formula & symmetry & system & theory & remark & result \\
\hline
trigonal In₂ZrF₆ & P3̄m1, trigonal & - & HSE06 & - & computed monolayer bandgap E_g 4.76 eV \\
triclinic Ca₂Sb₂O₆(O₂) & P1̄, triclinic & - & r2SCAN & - & absolute value of the nuclear quadrupole coupling constant of antimony 153 MHz; highest pure quadrupole resonance frequency of antimony 44.4 MHz \\
Ba2Sn3Bi2 & C2/m & - & r²SCAN+rVV10 & - & bulk modulus B_0 34 GPa \\
monoclinic CaAu₂F₁₂ & C2, monoclinic & - & r²SCAN+rVV10 and r²SCAN & - & maximum longitudinal piezoelectric modulus e 0.12 C/m²; largest shear piezoelectric strain coefficient 27.4 pC/N; magnitude of the piezoelectric charge constant under hydrostatic pressure 1.1 pC/N; maximum longitudinal piezoelectric voltage coefficient 322 mV m/N; largest electromechanical coupling k_t² 1.4 %; highest thickness-shear piezoelectric coupling K² 7.3 % \\
monoclinic Cu₂Al₂SeS₃ & C2, monoclinic & +2% [010] uniaxial strain & PBEsol & - & frequency of the lowest Γ-point optical mode (negative values denote imaginary frequencies) 73.44 1/cm \\
orthorhombic Be₂CON₂ & Cmc2₁, orthorhombic & - & r²SCAN+rVV10 & - & total magnetic moment per atom 0.00 μ_B/atom \\
K5Pr4Si4O16F & I-4 & - & r2SCAN & - & NLO coefficient d_powder 0.16 pm/V; max. d_SHG (all polarizations parallel) 0.21 pm/V; Miller δ 0.017 pm/V \\
trigonal AlCrF₆ & P3̄1c, trigonal & - & r²SCAN+U & - & total magnetic moment per atom 0.00 μ_B/atom \\
hexagonal BaRh₂In₉ & P6/mmm, hexagonal & - & r2SCAN & - & number of 5p electrons per barium atom in filled states 6.0; DOS-weighted average of E − E_F over occupied Ba 5p states -14.80 eV; number of 4d electrons per rhodium atom in filled states 8.4; DOS-weighted average of E − E_F over occupied Rh 4d states -2.91 eV; number of 5s electrons per indium atom in filled states 1.1; DOS-weighted average of E − E_F over occupied In 5s states -5.81 eV \\
tetragonal CuCd₂InS₄ & I4̄2m, tetragonal & 300 K & r2SCAN & - & cubic force at classical thermal amplitudes (% of harmonic) 23; four-phonon scattering as a percentage of all scattering of heat-carrying phonons 23; Wigner coherence term as a percentage of total κ_L 2 \\
GdCuO3 & R-3c & - & r²SCAN shifted to the HSE06 gap & - & refractive index extrapolated to infinite wavelength 3.09; high-frequency relative permittivity 9.53; RI at 589 nm 4.02; static electronic birefringence 0.117; birefringence at 589 nm 0.232; photon energy at which the direct absorption coefficient reaches 1 μm⁻¹ 2.36 eV \\
tetragonal Sr₂Ag₃GaAl₄ & P4̄m2, tetragonal & - & r2SCAN & - & L* value 85; a* value -2; b* value 15; metric chroma C*_ab 15 \\
Ra2LuAsO6 & Fm-3m & - & r²SCAN + spin-orbit coupling & - & SOC-induced valence-band spin splitting 0.00 meV; valence-band spin-splitting strength α_v 0.00 eV Å; magnitude of the conduction-band spin splitting 0.00 meV; SOC-induced spin-splitting parameter α (conduction band) 0.00 eV Å \\
monoclinic SrB₂Se₄ & Cc, monoclinic & - & r2SCAN & without LO-TO splitting & highest optical phonon frequency at Γ 801 1/cm \\
monoclinic KCaCuMg₂V₃O₁₂ & C2/c, monoclinic & - & r²SCAN+U & the magnetic order is undecided & total magnetic moment per atom 0.00 μ_B/atom \\
BaBiO(BO3) & C2/m & at 300 K & r2SCAN & - & median group velocity v_g of the heat carriers in the direction of maximum thermal conductivity 1.9 km/s; median τ_ph (heat carriers, highest-κ direction) 5.1 ps \\